Simulation summary

formula, space group, system, theory, result
Mo2TeS3, P3m1, -, r2SCAN+rVV10, "phonon thermal conductivity κph in the direction where it is highest, from the Boltzmann equation with r2SCAN at 300 K 58.60 W/(m K)"
monoclinic GaTe, C2/m, -, r2SCAN+rVV10, "phonon thermal conductivity κph in the direction where it is highest, from the Boltzmann equation with r2SCAN at 300 K 10.20 W/(m K)"
GaScO3, C2/m, temperature: 300, DFT-r2SCAN, "phonon thermal conductivity κph in the direction where it is highest, from the Boltzmann equation with r2SCAN at 300 K 32.15 W/(m K); mean κ_lat at 300 K with no phonon–isotope scattering (r2SCAN phonon BTE) 22.21 W/(m K); four-phonon contribution to the total scattering rate of heat-carrying phonons at 300 K (BTE, r2SCAN) 3.7 %; phonon mean free path at 50% cumulative lattice thermal conductivity at 300 K (BTE, r2SCAN) 61.6 nm; a-axis lattice thermal conductivity at 300 K (r2SCAN, phonon BTE) 15.37 W/(m K); b-axis lattice thermal conductivity at 300 K from the Boltzmann transport equation with r2SCAN 32.15 W/(m K)"
Lu2O2(O2), C2/m, -, DFT-r2SCAN, "phonon thermal conductivity κph in the direction where it is highest, from the Boltzmann equation with r2SCAN at 300 K 22.57 W/(m K); increase in κL from natural abundance to isotopically pure at 300 K in r2SCAN 0.04 %"